First-principles data

Within PET-OMAD-S (machine-learned potential), wurtzite CuCl is found to have a conventional cell volume (4 atoms) of 73.85 Å³.

rhombohedral Na2SnGeI6 (R3, #146) was studied in HISS (remark: doubtful: this method may have relaxed the cell to another structure than the given one), where its conventional cell volume (hexagonal axes) equals 1235 Å³ and its number of formula units Z equals 3.

Within r²SCAN+rVV10, monoclinic Ca2ZnNi2 (C2/m, #12) is found to have a conventional cell volume of 186.5 Å³ and a number of formula units Z of 2.

cubic PaS2 (Fm-3m, #225) was studied in GGA-PBEsol, where its conventional cell volume (Z = 4) equals 262.5 Å³.

Within SevenNet-0 (machine-learned potential), rhombohedral Sc2SnP (R-3m, #166) is found to have a conventional cell volume (hexagonal axes, 12 atoms) of 261.5 Å³.

PtNiAl3 (P21/m) was studied in GGA-PBEsol, where its conventional cell volume equals 147.5 Å³ and its number of formula units Z equals 2.

Within GGA-PBEsol, monoclinic CuSnSiP3 (Cm, #8) is found to have a conventional cell volume of 475.6 Å³ and a number of atoms in the cell of 24.

Within r²SCAN, orthorhombic Lu2PdO4 (Cmce, #64) is found to have a conventional cell volume (28 atoms) of 351.4 Å³.